Computed values

crystal & symmetry & case & measured & method & remark & result \\
\hline
Hg$_4$Zn$_4$S$_7$Se & P3m1, #156 & - & - & DFT-HSE06 & - & calculated band gap 1.07 eV \\
magnesium cadmium oxide MgCdO$_2$ & R$\bar{3}$m, #166 & vacancy on the cadmium sublattice & - & r2SCAN with HSE06 band edges & - & transition level above valence band (-1/-2) 0.96 eV; transition level below conduction band (-1/-2) 1.97 eV \\
α-Al2O3 & R-3c & Y on Al's site next to interstitial O & - & DFT-HSE06 & - & transition level above valence band (+2/+1) 0.24 eV; transition level below conduction band (+2/+1) 7.87 eV; transition level above valence band (+1/0) 1.18 eV; transition level below conduction band (+1/0) 6.92 eV \\
Zr$_3$S$_2$Se$_4$ & R3, #146 & ε_[0001] = -2%, uniaxial & - & DD-RSH-CAM & - & calculated band gap 1.17 eV \\
radium iron sulfide RaFe$_2$S$_3$ & Amm2, #38 & - & - & DFT-r2SCAN & - & electron mass (along b) 30 m_e; electron mass (along a) 32 m_e; electron mass (along c) 39 m_e \\
BaNd2Ti3O10 & Cmcm & - & - & DFT-r2SCAN & - & shear modulus 70.4 GPa; Young's modulus 182 GPa; Poisson ratio 0.29; density 5.78 g/cm³; hydrostatic bulk modulus 138 GPa; universal anisotropy index 0.73 \\
Ba$_2$GeO$_4$ (barium orthogermanate) & P2$_1$/c, #14 & - & - & SevenNet-0 (machine-learned potential) & - & formation energy -2.52 eV per atom \\
strontium zirconium oxide Sr$_2$Zr$_3$O$_8$ & C2/m, #12 & at a pressure of 8 GPa & - & DFT-HSE06 & - & calculated smallest direct gap 5.806 eV; hole mass (harmonic mean over directions) 1.936 m_e \\
Ba-Ca-La-Ag compound BaCa$_2$LaAg$_4$ & R$\bar{3}$m, #166 & - & - & DFT-r2SCAN & - & elastic constant (C11) 64.1 GPa; elastic constant (C12) 27.6 GPa; elastic constant (C13) 27.2 GPa; elastic constant (C33) 33.9 GPa; elastic constant (C44) 16.6 GPa; elastic constant (C14) -2.5 GPa \\
calcium gold antimonide CaAuSb & P6$_3$/mmc, #194 & - & - & r2SCAN + SOC & The undoped crystal's own electrons and holes change the coefficient by 10 μV/K or more up to 10²⁰ per cm³ at 300 K, up to 10²⁰ at 600 K and up to 10²⁰ at 900 K, and the second set's often at heavier doping and lower temperature too. Those values, of which some even have their sign reversed, hang on the overlap, and on giving electrons and holes the same relaxation time. r2SCAN can close a real gap & undoped conductivity over relaxation time (300 K) 24 ×10¹⁸ per Ω m s; undoped conductivity over relaxation time (600 K) 29 ×10¹⁸ per Ω m s; undoped conductivity over relaxation time (900 K) 34 ×10¹⁸ per Ω m s \\
Pt-Au-Bi compound PtAu$_2$Bi$_6$ & P$\bar{3}$1m, #162 & - & - & r2SCAN+rVV10 & - & plasma frequency 4.47 eV; rms Fermi velocity 7.05 ×10⁵ m/s; resistivity times mean free path 18.8 ×10⁻¹⁶ Ω m²; lowest plasma frequency 4.22 eV; highest plasma frequency 4.59 eV; resistivity times mean free path along best axis 18.6 ×10⁻¹⁶ Ω m² \\
GeSiTe3 & P-31m & at 300 K & - & r2SCAN+rVV10 & - & median speed (heat carriers along the worst direction) 1.2 km/s; median lifetime (heat carriers along the worst direction) 36 ps \\
Sr3In11 & Immm & - & - & DFT-r2SCAN & - & highest phonon energy 20 meV \\
lead tin zirconium oxide Pb$_2$SnZr$_3$O$_9$ & P4/mmm, #123 & keeping the Pb$_2$SnTi$_3$O$_9$ lattice & - & DFT (LDA) & - & hole mass (harmonic mean over directions) 0.378 m_e \\
Sr-Ag-Ga compound SrAg$_3$Ga$_9$ & C2/m, #12 & - & - & DFT-r2SCAN & - & mean Bader basin volume (Sr) 19.0 Å³; mean Bader basin volume (Ag) 19.4 Å³; mean Bader basin volume (Ga) 18.7 Å³ \\
magnesium mercury telluride MgHg$_3$Te$_4$ & P$\bar{4}$m2, #115 & - & - & N12-SX & - & calculated band gap 0.56 eV \\
C34H30N4O12 & P-1 & - & - & DFT-HSE06 & - & calculated least direct gap 2.53 eV; calculated band gap with spin-orbit coupling 2.45 eV \\
zirconium chromium aluminum carbide ZrCr$_3$Al$_2$C$_2$ & P3m1, #156 & - & - & DFT-r2SCAN & - & elastic constant C33 313.2 GPa; elastic constant C44 137.9 GPa; Poisson's ratio (Hill average) 0.212; longitudinal speed of sound in a polycrystal 7.876 km/s; transverse speed of sound in a polycrystal 4.761 km/s; elastic Debye temperature 677.9 K \\
Ca2SeS & R-3m & - & - & DFT-r2SCAN & - & hole mass (in the ab plane) 0.69 m_e; hole mass (along c) 1.0 m_e \\
Sn$_8$Sb$_4$Te$_3$ & C2/m, #12 & - & - & r2SCAN+rVV10 & - & plasma frequency 3.69 eV; rms Fermi velocity 6.24 ×10⁵ m/s; resistivity times mean free path 24.7 ×10⁻¹⁶ Ω m²; lowest plasma frequency 3.27 eV; highest plasma frequency 4.15 eV; resistivity times mean free path along best axis 20.4 ×10⁻¹⁶ Ω m² \\
CS$_{14}$ & R$\bar{3}$m, #166 & at a pressure of 3 GPa & - & HSE06+D3(BJ) & - & calculated smallest direct gap 3.236 eV \\
Ta-V-Rh-Ir compound TaVRhIr & I$\bar{4}$m2, #119 & - & - & DFT-r2SCAN & - & Neel temperature 196 K; mean field temperature 313 K; Curie Weiss temperature -408 K; magnon bandwidth 134 meV; fastest magnon speed 73 km/s \\
V(110) on LaAlO3(10−10) (rhombohedral perovskite structure) & - & - & - & r2SCAN+rVV10 with HSE06 band edges & the interface didn't stay intact & electron barrier 1.34 eV \\
cubic BaSnO$_3$(100)/trigonal BaMg$_2$Sb$_2$(0001) interface & - & - & - & r2SCAN+rVV10 with HSE06 band edges & - & valence offset (film less substrate) -2.91 eV; conduction offset (film less substrate) -1.49 eV \\
NiPd3O8 & R-3m & - & - & DFT-r2SCAN & - & calculated band gap 1.62 eV \\
HfZr & Pmma & - & - & DFT-r2SCAN & - & unscreened plasma energy of free electrons 4.06 eV; least unscreened plasma energy over polarisations 3.91 eV; lowest plasmon 16.68 eV; sunlight absorbed by an opaque piece 40 %; daylight through a 10 nm film 16 %; width of hyperbolic range 0.00 eV \\
tin oxide Sn$_{27}$O$_{52}$ & P2/m, #10 & - & - & DFT-r2SCAN & - & volume 13.1 Å³ per atom \\
Ru5Pt3 & P-6m2 & - & - & DFT-PBEsol & - & resistivity at 300 K 14.0 μΩ cm \\
yttrium indium oxide Y$_3$InO$_6$ & R$\bar{3}$, #148 & nitrogen replacing oxygen, at (0.03, 0.21, 0.4), Wyckoff 18f, defect E$_{form}$ minimized over allowed chemical potentials & - & r2SCAN with HSE06 band edges & - & formation energy with Fermi level at valence band top (charge +2) 0.60 eV; formation energy with Fermi level at valence band top (charge +1) 2.13 eV; formation energy with Fermi level at valence band top (charge 0) 3.37 eV; formation energy with Fermi level at valence band top (charge -1) 5.65 eV \\
CaMn$_2$O$_4$ marokite & - & - & ordered moment 3.6 μB (orthorhombic, for Mn, 4.2 K) & r2SCAN+U & - & largest spin moment within a sphere 3.30 μB; best other order less best altermagnet -26 meV per magnetic atom \\
CaSn(PO4)2 & C2/m & holes & - & r2SCAN + SOC & - & Seebeck coefficient at 300 K (doping 1e+18 per cm³) 684 μV/K; Seebeck coefficient at 300 K (doping 1e+19 per cm³) 486 μV/K; Seebeck coefficient at 300 K (doping 1e+20 per cm³) 290 μV/K; Seebeck coefficient at 300 K (doping 1e+21 per cm³) 108 μV/K \\
Sr-In-Al compound Sr$_2$InAl$_7$ & P$\bar{4}$m2, #115 & - & - & DFT-r2SCAN & - & permittivity at 633 nm (ε1) 3.7; permittivity at 633 nm (ε2) 34 \\